First-principles data

Compound & Symmetry & Method & Result \\
\hline
niobium tungsten ruthenium silicide NbWRu6Si4 & I4/mmm & rev-vdW-DF2 & unit cell volume 321.9 Å³; number of atoms in the cell 24 \\
WMo2S5Te & P3m1 & LDA & unit cell volume (9 atoms) 161.4 Å³ \\
MoCo2Ni & Fmmm & r²SCAN+rVV10 & unit cell volume (Z = 4) 180.3 Å³; volume per atom 11.27 Å³ \\
CuZrP$_{2}$ & P4/nmm, No. 129 & PBEsol & unit cell volume (Z = 2) 117.0 Å³ \\
HfInSe$_{2}$ & R-3m, No. 166 & PET-OMat-S (machine-learned potential) & unit cell volume (hexagonal axes, 12 atoms) 336.4 Å³ \\
Sc3AsS & P21/m & r2SCAN & unit cell volume 203.8 Å³; number of atoms in the cell 10 \\
ZnTi$_{2}$GeS$_{6}$ & Pnma, No. 62 & r²SCAN+rVV10 & unit cell volume 1582 Å³; number of atoms in the cell 80 \\
ordered CdS$_{0.5}$Se$_{0.5}$ & I-42d, No. 122 & HSE06 & unit cell volume (16 atoms) 434.8 Å³ \\
CsCl-type ScAg & - & PBEsol & unit cell volume 38.64 Å³; number of atoms in the cell 2 \\
TiMo3S6Te2 & P3m1 & BEEF-vdW & unit cell volume 254.7 Å³; number of atoms in the cell 12 \\
Ag$_{2}$B$_{2}$SeTe$_{3}$ & C2, No. 5 & LDA & unit cell volume 344.3 Å³; number of formula units Z 2; volume per atom 21.52 Å³ \\
barium nickel oxide BaNiO2 & Cmcm & PBE & unit cell volume (Z = 4) 257.4 Å³ \\
FInO3Se & P2_1/m & PBEsol & unit cell volume (12 atoms) 179.1 Å³; volume per atom 14.93 Å³ \\
C8H7BaNO5 & P-1 & r²SCAN+rVV10 & unit cell volume (Z = 2) 441.8 Å³ \\
Pt5Ge & C2/m & MACE-MPA-0 (machine-learned potential) & unit cell volume 375.8 Å³; number of formula units Z 4 \\
ordered In$_{0.75}$Ga$_{0.25}$N & P-43m, No. 215 & MACE-MPA-0 (machine-learned potential) & unit cell volume 119.2 Å³; number of atoms in the cell 8 \\
ordered W$_{0.25}$Mo$_{0.75}$S$_{0.5}$Se$_{1.5}$ & Cm, No. 8 & PET-MAD-S 1.6+D3(BJ) (machine-learned potential) & unit cell volume (24 atoms) 481.5 Å³ \\
TaCr7 & I4/mmm & r²SCAN+rVV10 & unit cell volume 193.6 Å³; number of atoms in the cell 16 \\
Fe$_{2}$S$_{3}$N & Pm, No. 6 & PET-OMat-S (machine-learned potential) & unit cell volume (Z = 1) 72.35 Å³ \\
ordered WTe$_{1.75}$S$_{0.25}$ & Cm, No. 8 & rev-vdW-DF2 & unit cell volume (24 atoms) 590.7 Å³ \\
Fe3Co2 & P4/mmm & EAM (force field) & unit cell volume 114.4 Å³; number of atoms in the cell 10 \\
BN & Fmm2 & LDA & unit cell volume (Z = 4) 69.95 Å³ \\
WIr2Co & P4/mmm & MACE-MPA-0 (machine-learned potential) & unit cell volume 55.16 Å³; number of formula units Z 1; volume per atom 13.79 Å³ \\
Ti$_{5}$Au$_{2}$C$_{3}$ & R-3m, No. 166 & r2SCAN & unit cell volume (hexagonal axes, 30 atoms) 393.9 Å³; volume per atom 13.13 Å³ \\
Ba$_{2}$Ir$_{9}$Al$_{9}$ & P4/nmm, No. 129 & r2SCAN & unit cell volume 685.2 Å³; number of atoms in the cell 40 \\
Zn$_{2}$ZrS$_{4}$ & Cm, No. 8 & r²SCAN+rVV10 & unit cell volume (154 atoms) 3165 Å³ \\
Cs2CoSnO4 & I-4 & r²SCAN+U & unit cell volume (Z = 2) 313.8 Å³; volume per atom 19.61 Å³ \\
Ba$_{2}$FeWO$_{6}$ & P4mm, No. 99 & r²SCAN+U & unit cell volume (10 atoms) 139.4 Å³ \\
Ag$_{2}$In$_{2}$GeSe$_{6}$ & Cc, No. 9 & r²SCAN+rVV10 & unit cell volume (44 atoms) 1147 Å³ \\
Mg2Al2MnS6 & C2/m & r2SCAN & unit cell volume 393.1 Å³; number of formula units Z 2 \\
HfSnO4 & P-421m & PET-OMat-S+D3(BJ) (machine-learned potential) & unit cell volume 150.0 Å³; number of atoms in the cell 12; volume per atom 12.50 Å³ \\
MnCo$_{3}$Ga$_{2}$ & P2/m, No. 10 & PBEsol & unit cell volume (Z = 1) 67.96 Å³; volume per atom 11.33 Å³ \\